Computed values

Crystal; Symmetry; System; Theory; Remark; Result
NaSr2PuO6; P21/c; at 600 K; r²SCAN; -; "lattice thermal conductivity κL in the a direction 1.4 W m-1 K-1; phonon thermal conductivity along b 1.2 W m-1 K-1; κ_lat (c axis) 1.3 W m-1 K-1"
NbBa₂O₄(101); I4/mmm; outermost layer a half-occupied layer of O, subsurface Ba; r²SCAN; -; shift of the outer O atoms toward the vacuum, relative to the slab midplane -0.20 Å
MoS2 on MoO3; -; -; r²SCAN+rVV10; unreliable, as it has next to no gap; "interface binding energy 11.4 meV/Å^2; interfacial distance 2.98 Å"
PtCsO₆I; P312; -; HSE; -; theoretical electronic band gap 3.51 eV
Re₂CuKO₈; P3̄; -; r²SCAN; -; "principal component of the electric field gradient at the potassium site -2.13 ×10²¹ V/m²; asymmetry parameter η of the K EFG tensor 0.00; absolute value of the nuclear quadrupole coupling constant of potassium 3.10 MHz; highest-frequency K NQR line 1.55 MHz; principal component of the electric field gradient at the copper site -0.44 ×10²¹ V/m²; asymmetry parameter η of the Cu EFG tensor 0.00"
MgNaPS₄; I4̄; -; r²SCAN+rVV10; -; atomic volume 25.2 Å³/atom
rutile (titanium dioxide); -; oxygen vacancy paired with a magnesium dopant on a titanium site (V_O–Mg_Ti); r²SCAN; sensitive to the host's soft mode; "lowest energy found at a separation of 3.49 Å relative to the nearest-neighbor pair (charge state 0) 0.36 eV; lowest energy found at a separation of 3.56 Å relative to the nearest-neighbor pair (charge state 0) 0.25 eV; lowest energy found at a separation of 4.08 Å relative to the nearest-neighbor pair (charge state 0) 0.45 eV; lowest energy found at a separation of 4.52 Å relative to the nearest-neighbor pair (charge state 0) 0.22 eV; lowest energy found at a separation of 4.57 Å relative to the nearest-neighbor pair (charge state 0) 0.31 eV"
Sn₃Sr₄O₁₀; I4/mmm; -; r²SCAN; -; "shortest Sn–O distance 2.03 Å; shortest Sr–O distance 2.41 Å"
C₁₂H₁₄HgN₆S₂; P1̄; -; r²SCAN+rVV10; -; E_form -0.05 eV atom⁻¹
TaTe₄ (110) (P4/mcc)/Zr₅Te₄ (100) (I4/m) interface; -; -; r²SCAN+rVV10; -; "interfacial work of separation 0.72 J/m^2; shortest interatomic distance across the interface 2.82 Å; Φ(TaTe₄) − Φ(Zr₅Te₄) 0.44 eV"
K₂SiSeS₂; C2/m; -; r²SCAN+rVV10; -; E_form -1.25 eV atom⁻¹
Al₄CuNi₂Pt; P4mm; -; r²SCAN; -; theoretical electronic band gap 0.00 eV
HfBa₂OS₃; Immm; -; r²SCAN; -; "B/G 1.91; P-wave velocity VP 4.77 km s⁻¹; transverse acoustic velocity 2.65 km s⁻¹; average sound velocity 2.95 km s⁻¹; Debye temperature θD 303 K; amorphous limit of the lattice thermal conductivity 0.67 W m-1 K-1"
InAl4Se7; Pmn21; -; r²SCAN+rVV10 shifted to the HSE06 gap; -; "n (E ∥ a, λ = 589 nm) 2.80; n (E ∥ b, λ = 589 nm) 2.57; refractive index along the c axis at 589 nm 2.63"
NpAcSrN₄; I4mm; -; r²SCAN shifted to the HSE06 gap; -; "ordinary-ray index of refraction at a wavelength of 589 nm 3.70; refractive index along the c axis at 589 nm 3.35"
bilayer with GeS on top of MgPSe₃; -; -; r²SCAN+rVV10 with HSE06 band edges; -; conduction band offset ΔEc (positive if lower in MgPSe₃) 0.457 eV